Computed values

* orthorhombic Au2SrP4 (001) [Fddd], outermost layer half a plane of Sr, subsurface AuP2, from the bulk band edges: r2SCAN meta-GGA surface ionization energy 2.68 eV
* tetragonal cesium monouranate (Cs2UO4) [I4/mmm], 600 K: r2SCAN meta-GGA frequency below which heat is carried in 100 nm grains (50%) 75 cm-1, frequency below which heat is carried in 100 nm grains (90%) 488 cm-1
* triclinic Ta2LaSrO3N3 [P1], hole transport: r²SCAN with spin–orbit coupling Seebeck coefficient at 300 K (doping 1e+18 per cm³) 638 μV/K, Seebeck coefficient at 300 K (doping 1e+19 per cm³) 440 μV/K, Seebeck coefficient at 300 K (doping 1e+20 per cm³) 245 μV/K, Seebeck coefficient at 300 K (doping 1e+21 per cm³) 75 μV/K
* LaAuO3 [P21/m]: r²SCAN with spin–orbit coupling r2SCAN gap with the coupling 2.05 eV
* cubic AlTiSr2O6 [Fm-3m], neutral vacancy on the O sublattice, relative to the pure elements, supercell of 40 atoms: MACE-MPA-0 (machine-learned potential) formation energy 0.03 eV
* rhombohedral CaGeB2O6 [R-3], vacancy on the B sublattice: HSE06 hybrid DFT transition level above valence band (+2/+1) 1.21 eV, transition level below conduction band (+2/+1) 5.49 eV, transition level above valence band (+1/-1) 3.20 eV, transition level below conduction band (+1/-1) 3.50 eV, transition level above valence band (-1/-2) 3.44 eV, transition level below conduction band (-1/-2) 3.26 eV
* La5AuIn2 [Pbam]: r2SCAN meta-GGA formation energy -0.56 eV per atom
* tetragonal NbNdNaKO5 (100) [P4/nmm], outermost layer 2 O, subsurface KNaNdNbO: r2SCAN meta-GGA (remark: 4f levels left out) empty surface states below conduction bottom 0.42 eV, tensile surface stress averaged over directions -0.4 N/m
* fluorite-type DyH2 (111)/rhombohedral RbLaO2 (0001) contact: r²SCAN+rVV10 with HSE06 band edges (remark: this method failed a lab check: a barrier's change between two metals on one substrate; 4f levels left out) electron barrier 4.01 eV, hole barrier 0.73 eV
* rhombohedral Al2SrP2 [R-3m]: r2SCAN meta-GGA (remark: without LO-TO splitting) highest zone-center phonon frequency 445 cm⁻¹
* antiperovskite IrMn3N: r2SCAN meta-GGA log moment slope with log volume 0.77, hydrostatic bulk modulus 175 GPa
* tetragonal TaVGe [I4/mmm]: r2SCAN meta-GGA (remark: doubtful: the cell is unstable against strain in DFT) bulk modulus 169 GPa
* tetragonal SmKSe4 [P4/nbm]: r²SCAN+rVV10 shifted to the HSE06 gap refractive index at long wavelengths 2.61, electronic permittivity 6.81, refractive index at 589 nm 2.91, birefringence at long wavelengths 0.545, birefringence at 589 nm 0.765, onset of direct absorption at 1 per μm 2.33 eV
* trigonal Bi2Pb5Te8 [P-3m1]: r²SCAN+rVV10 energy above hull 4 meV/atom, cohesive energy 3.12 eV/atom, density 7.96 g/cm³, formation energy with spin-orbit coupling -0.328 eV/atom
* monoclinic ordered AgGaTe0.5Se1.5 [C2], Sr substitutional on Ag: HSE06 hybrid DFT transition level above valence band (+1/0) 1.35 eV, transition level below conduction band (+1/0) 0.01 eV
* Zn3InGa2 [C2/m]: r2SCAN meta-GGA field gradient Vzz (In) 2.44 ×10²¹ V/m², field gradient's asymmetry (In) 0.50, quadrupole coupling size (In) 45.5 MHz, highest NQR line (In) 7.43 MHz